DFT results

With r²SCAN, we obtain for Bi$_{7}$GeRu$_{16}$O$_{48}$ in P-31m a largest atom-resolved magnetic moment of 1.30 Bohr magnetons, a magnetisation μ$_{0M}$ of 0.00 T, an absolute value of the spin polarization at E$_{F}$ of 0.00 % and a lowest energy among non-FM spin configurations, referenced to FM of -61.9 meV per magnetic atom.